Computed values

We ran r2SCAN+SOC on AuScSnTe3 (P21/m) (remark: The undoped crystal's own electrons and holes change the coefficient by 10 μV/K or more up to 10¹⁹ per cm³ at 600 K and up to 10²⁰ at 900 K, and the second set's often at heavier doping and lower temperature too. Those values hang on the gap, and on giving electrons and holes the same relaxation time. r2SCAN usually makes a gap too narrow. HSE06 gives these bands a gap of 0.54 eV) and found that its undoped conductivity over relaxation time (best conducting, 300 K) is 0.019 ×10¹⁸ per Ω m s, its undoped conductivity over relaxation time (best conducting, 600 K) is 0.76 ×10¹⁸ per Ω m s, its undoped conductivity over relaxation time (best conducting, 900 K) is 3.5 ×10¹⁸ per Ω m s, its undoped conductivity over relaxation time (second, 300 K) is 0.017 ×10¹⁸ per Ω m s, its undoped conductivity over relaxation time (second, 600 K) is 0.74 ×10¹⁸ per Ω m s and its undoped conductivity over relaxation time (second, 900 K) is 2.9 ×10¹⁸ per Ω m s.
We ran rVV10 on YSrF5 (P-1, #2) (remark: doubtful: it includes the strain energy of another functional's geometry) and found that its formation energy is -4.05 eV per atom.
When ordered Li2ZrSe1.5S1.5 (Cm, #8) is calculated with PET-OMat-S+D3(BJ) (machine-learned potential), the lowest optical phonon at the zone centre (negative if imaginary) is 44.54 cm⁻¹.
When MgCu2O4 (I41/amd, #141) (at 300 K) is calculated with DFT (r2SCAN), the frequency below which heat is carried in 100 nm grains (50%) is 127 cm-1 and the frequency below which heat is carried in 100 nm grains (90%) is 288 cm-1.
We ran r2SCAN+U+rVV10 shifted to the HSE06 gap on VCs2Br4Cl2 (Fmmm, #69) and found that its theoretical onset above band gap is 0.46 eV, its onset of direct absorption at 10 per μm is 2.14 eV, its direct absorption at 589 nm is 4.7 per μm and its efficiency of an ideal solar cell 0.5 μm thick by direct absorption is 17.6 %.
When In2NiLu (Cmcm, #63) is calculated with DFT (r2SCAN), the density of states within about 0.2 eV of the Fermi level is 0.394 states/eV per atom.
We ran AM05 on ordered SrNiSn0.5Si1.5 (Cm, #8) and found that its density of states within about 0.4 eV of the Fermi level is 0.445 states/eV per atom.
When chromium hopping between interstitial positions in wurtzite BeO (q=0, unpaired electrons: 4) is calculated with DFT (r2SCAN), the migration barrier (in all three dimensions) is 1.62 eV.
When a-Si57H43 (at.%, 2.102 g/cm3) is calculated with r2SCAN with HSE06's shift (remark: a learned potential made the glass; this method failed a lab check: refractive index), the refractive index at 633 nm is 3.273.
When the (11-2) face of Mg2Ba3Sb4 (C2/m, #12) (Mg-terminated, with Sb beneath) is calculated with r2SCAN+rVV10, the surface energy is 0.61 J/m².
We ran MACE-MPA-0 (machine-learned potential) on LuY2ScO6 (P3m1, #156) (remark: without LO-TO splitting) and found that its highest zone-center phonon is 624 cm⁻¹.
We ran DFT (r2SCAN) on Al6NiY (P4/mmm, #123) and found that its resistivity times mean free path along worst axis is 24.7 ×10⁻¹⁶ Ω m².